Simulation summary

tetragonal CeB₂C₂ (P4/mbm) / r2SCAN / E_hull: 0.0 meV atom⁻¹ / cohesive energy: 6.84 eV per atom / N(E_F): 0.36 per eV per atom / γ_bare: 4.30 mJ/(mol K²) / theoretical density: 5.56 g/cc